Simulation summary

PET-MAD-S 1.6+D3(BJ) (machine-learned potential) gives Cd5 S1 Se3 Te2 Zn1 (Cm) a unit cell volume (Z = 2) of 687.6 Å³ and a volume per atom of 28.65 Å³.
r2SCAN+U+rVV10 predicts that Cl4 Mn1 Rb1 (R-3) has a unit cell volume (hexagonal axes, Z = 9) of 1457 Å³ and a volume per atom of 26.99 Å³.
r2SCAN predicts that Ge1 Ta2 (I4/mcm) has a unit cell volume of 200.8 Å³ and a number of atoms in the cell of 12.
r2SCAN gives Ac1 Al1 O6 Os1 (P312) a unit cell volume (Z = 1) of 120.1 Å³.
r2SCAN gives F3 O4 P1 Sn3 (R3) a unit cell volume (hexagonal axes, 33 atoms) of 574.5 Å³.
r2SCAN predicts that Ir2 Ta1 (I4_1/amd) has a unit cell volume (Z = 8) of 365.2 Å³.
MACE-MPA-0 (machine-learned potential) gives Cr3 Ti2 W1 (P4/mmm) a unit cell volume (6 atoms) of 84.43 Å³.
r2SCAN+rVV10 predicts that Al2Te2Se (Imm2) has a unit cell volume (10 atoms) of 298.6 Å³ and a volume per atom of 29.86 Å³.
WC predicts that Nb1 Ta1 V4 (F-43m) has a unit cell volume of 353.1 Å³, a number of formula units Z of 4 and a volume per atom of 14.71 Å³.
PBEsol gives Rh2 Ta1 (P-1) a unit cell volume (Z = 2) of 88.69 Å³.
r2SCAN+D3(BJ) gives Br2 S2 Zr1 (P-1) a unit cell volume (10 atoms) of 263.7 Å³.
r2SCAN+D3(BJ)-ATM predicts that Pt2CuLi (Fm-3m) has a unit cell volume of 206.9 Å³ and a number of atoms in the cell of 16.
r2SCAN gives Ag1 Pt5 Rh3 (Fmm2) a unit cell volume (Z = 4) of 538.2 Å³ and a volume per atom of 14.95 Å³.
PBE gives NaLiB2O4 (C2) a unit cell volume of 390.3 Å³ and a number of atoms in the cell of 48.
CHGNet 0.3.0 (machine-learned potential) predicts that Cs1 Cu1 F3 (P4/mbm) has a unit cell volume of 177.8 Å³, a number of formula units Z of 2 and a volume per atom of 17.78 Å³.
PBE gives Cr1 F6 Hg1 Rb2 (Fm-3m) (remark: doubtful) a unit cell volume (Z = 4) of 819.2 Å³.